Calculated properties

Formula & Symmetry & Theory & Remark & Result \\
\hline
Ca4PSe2Br & P2/m & r2SCAN+rVV10 & - & unit cell volume 207.2 Å³; number of formula units Z 1 \\
Ca2LaNbO6 & R-3 & WC & - & unit cell volume (hexagonal axes, Z = 3) 430.2 Å³ \\
Y$_2$OsSi$_2$ & C2/m & r2SCAN meta-GGA & - & unit cell volume 395.2 Å³; number of atoms in the cell 20 \\
Ba$_3$Pb$_2$BiO$_9$ & P$\bar{1}$ & r2SCAN meta-GGA & - & unit cell volume (30 atoms) 481.2 Å³ \\
Ba2Rh2Zn & R-3m & DFT (PBEsol) & - & unit cell volume (hexagonal axes, 15 atoms) 479.8 Å³ \\
Ta5Ag & C2/m & HISS & - & unit cell volume 215.6 Å³; number of formula units Z 2; volume per atom 17.97 Å³ \\
CdHgZn$_2$Se$_4$ & P3m1 & r2SCAN meta-GGA & - & unit cell volume 206.9 Å³; number of formula units Z 1 \\
Sr3Bi2Se6 & C2/m & r2SCAN meta-GGA & - & unit cell volume 1340 Å³; number of formula units Z 4 \\
GaAlP$_2$ & P$\bar{4}$m2 & DFT-LDA & - & unit cell volume 80.14 Å³; number of atoms in the cell 4; volume per atom 20.03 Å³ \\
Sr3Sc2O5Cl2 & I4/mmm & r2SCAN+rVV10 & - & unit cell volume (Z = 2) 393.6 Å³ \\
BSiGeAs & P$\bar{4}$ & r2SCAN meta-GGA & - & unit cell volume (Z = 4) 272.4 Å³ \\
NpAsSe & P2$_1$/m & r2SCAN meta-GGA & - & unit cell volume (6 atoms) 142.0 Å³; volume per atom 23.66 Å³ \\
SrCaTi$_2$O$_6$ & P4/mmm & r2SCAN meta-GGA & - & unit cell volume (10 atoms) 116.8 Å³ \\
C$_{20}$H$_{19}$F & P$\bar{1}$ & r2SCAN+rVV10 & - & unit cell volume (80 atoms) 682.4 Å³; volume per atom 8.530 Å³ \\
Sc2RhIr4AlB2 & P4/mbm & r2SCAN meta-GGA & - & unit cell volume 263.6 Å³; number of formula units Z 2 \\
Sc$_5$Co$_2$PdIn$_2$ & P4/mbm & r2SCAN meta-GGA & - & unit cell volume (Z = 2) 383.2 Å³ \\
BaWSiN$_4$ & I$\bar{4}$ & DFT (PBE) & - & unit cell volume 256.5 Å³; number of formula units Z 2 \\
Ti$_2$(SO$_4$)(OH)$_6$ & C2/c & r2SCAN meta-GGA & - & unit cell volume 796.5 Å³; number of atoms in the cell 76; volume per atom 10.48 Å³ \\
CrFe$_2$Rh & I4/mmm & r2SCAN meta-GGA & doubtful & unit cell volume 103.7 Å³; number of formula units Z 2 \\
Ba2OTe & P4/nmm & r2SCAN meta-GGA & - & unit cell volume 258.5 Å³; number of atoms in the cell 8; volume per atom 32.31 Å³ \\
KS & P$\bar{6}$2m & PBE+D3 & - & unit cell volume 368.1 Å³; number of atoms in the cell 12 \\
Pd$_3$Ni$_3$CuAu$_2$In$_3$ & P$\bar{1}$ & HSE06 hybrid DFT & - & unit cell volume 182.2 Å³; number of atoms in the cell 12 \\
CsTa3W4SnSb2 & C2/m, #12 & r2SCAN+rVV10 & - & unit cell volume (44 atoms) 996.2 Å³ \\
RbMnI$_3$ & P$\bar{1}$ & r2SCAN+U+rVV10 & - & unit cell volume (10 atoms) 436.4 Å³ \\
TaIrCuGa & F$\bar{4}$3m & r2SCAN meta-GGA & - & unit cell volume 233.1 Å³; number of formula units Z 4 \\
HfNb$_2$Mo & Immm & DFT (PBEsol) & - & unit cell volume (8 atoms) 141.7 Å³; volume per atom 17.71 Å³ \\
Fe4BeGeB2 & I4/mcm & r2SCAN meta-GGA & - & unit cell volume 306.9 Å³; number of formula units Z 4 \\
Ni$_4$GaSi & Pmn2$_1$ & DFT (PBEsol) & - & unit cell volume (Z = 2) 131.4 Å³ \\
Hf$_6$NbVN$_8$ & P2/m & DFT (PBEsol) & - & unit cell volume (Z = 1) 174.3 Å³ \\
KNa(BF4)2 & R32 & HSE06 hybrid DFT & - & unit cell volume (hexagonal axes) 499.3 Å³; number of atoms in the cell 36 \\
CrGaB$_2$O$_6$ & R$\bar{3}$ & WC & - & unit cell volume (hexagonal axes, Z = 3) 259.6 Å³; volume per atom 8.654 Å³ \\
AcCuSe2 & Pnma & r2SCAN meta-GGA & - & unit cell volume (Z = 4) 407.5 Å³ \\